Simulation summary

At the rev-vdW-DF2 level, trigonal V₃ZrS₅Te₃ (P3m1) (remark: doubtful) shows a cell volume (12 atoms) of 250.3 Å³.

According to GGA-PBE, Pd2MnNiO4 (C2/m) has a cell volume (16 atoms) of 179.7 Å³.

According to r²SCAN, monoclinic SnSrLi₂Te₃Se (Cm) has a cell volume of 493.5 Å³ and a number of atoms in the cell of 16.

At the r²SCAN+rVV10 level, monoclinic Pr₂C₂₄Br₅ (C2/m) shows a cell volume of 856.2 Å³ and a number of atoms in the cell of 62.

At the r²SCAN level, trigonal ZrNa₂N₂ (P3̄m1) shows a cell volume of 87.15 Å³ and a number of atoms in the cell of 5.

At the GGA-PBEsol level, orthorhombic Cu₄CoPd (Pmmm) shows a cell volume (6 atoms) of 70.84 Å³.

At the HSE level, trigonal Bi₂SrO₆ (P3̄1m) shows a cell volume of 143.4 Å³ and a number of formula units Z of 1.

According to TPSS, cubic AlMo₆Si (Pm3̄) has a cell volume of 119.2 Å³ and a number of formula units Z of 1.

At the r²SCAN level, Ba2PbGeO6 (P21) shows a cell volume (20 atoms) of 366.7 Å³.

At the GGA-PBEsol level, rhombohedral GaCo₃Mg₂ (R3̄m) shows a cell volume (hexagonal axes, 18 atoms) of 242.6 Å³.

At the PET-MAD-S 1.6 (machine-learned potential) level, trigonal TaHf₂ (P3m1) shows a cell volume of 245.6 Å³ and a number of atoms in the cell of 12.

At the HSEsol level, cuprite (Cu₂O) shows a cell volume (Z = 2) of 75.48 Å³.

At the GGA-PBEsol level, monoclinic Cu₃Ni₉Ge₁₀Si₂ (Pm) shows a cell volume (Z = 1) of 319.0 Å³ and a volume per atom of 13.29 Å³.

According to GGA-PBEsol, rhombohedral SrCdF₂I₂ (R3̄m) has a cell volume (hexagonal axes, Z = 3) of 477.4 Å³.

At the GGA-PBE level, monoclinic ZnBaLi₂SbAs (C2/m) shows a cell volume of 581.8 Å³ and a number of atoms in the cell of 24.

At the HSE06+D3 level, orthorhombic GaSeCl (Pmmn) shows a cell volume of 136.2 Å³ and a number of formula units Z of 2.

According to HSE, FeCo (Amm2) (remark: doubtful: it relaxed to a cell whose proportions differ from the given one's by over 8%) has a cell volume of 148.9 Å³ and a number of formula units Z of 6.

According to r²SCAN+rVV10, monoclinic TaZrTe₄ (Cm) has a cell volume of 351.2 Å³ and a number of atoms in the cell of 12.

At the Stillinger-Weber (force field) level, monoclinic Zn₂Cd₃SeTe₄ (Cm) shows a cell volume of 607.2 Å³ and a number of formula units Z of 2.

At the r²SCAN+rVV10 level, tetragonal ScBi₂O₄Cl (P4/mmm) shows a cell volume of 123.9 Å³ and a number of formula units Z of 1.

At the HSE level, double perovskite MgLa₂GeO₆ shows a cell volume (hexagonal axes, 30 atoms) of 350.4 Å³.

According to GGA-PBEsol, PtGeO2 (R-3m) has a cell volume (hexagonal axes) of 146.2 Å³ and a number of formula units Z of 3.

At the r²SCAN level, tetragonal FeMgP (P4/nmm) shows a cell volume of 88.68 Å³ and a number of formula units Z of 2.

At the r²SCAN level, Nb14BeAl6C7 (P63/m) shows a cell volume (Z = 2) of 808.6 Å³.

According to HSE, rhombohedral KB₂SbO₆ (R3̄) has a cell volume (hexagonal axes, Z = 3) of 381.3 Å³ and a volume per atom of 12.71 Å³.

According to optB88-vdW, monoclinic SnW₃S₆Se₂ (Pm) has a cell volume of 247.5 Å³ and a number of formula units Z of 1.

According to HSE, Al₂MgO₄ spinel (Fd3̄m) has a cell volume (56 atoms) of 527.0 Å³ and a volume per atom of 9.410 Å³.

At the r²SCAN level, hexagonal InAu₅ (P6₃22) shows a cell volume (Z = 2) of 216.7 Å³ and a volume per atom of 18.06 Å³.

At the r²SCAN level, rhombohedral TaFeMn₂O₆ (R3̄) shows a cell volume (hexagonal axes, Z = 6) of 666.6 Å³ and a volume per atom of 11.11 Å³.

At the r²SCAN+D4 level, cubic Rb₄Br₃Cl (Im3̄m) shows a cell volume of 537.8 Å³ and a number of formula units Z of 2.

At the GGA-PBEsol level, triclinic AuRbIBr₂ (P1̄) shows a cell volume of 347.5 Å³ and a number of atoms in the cell of 10.

At the GGA-PBEsol level, triclinic BiInRb₂IBr₅ (P1) shows a cell volume (Z = 1) of 399.3 Å³.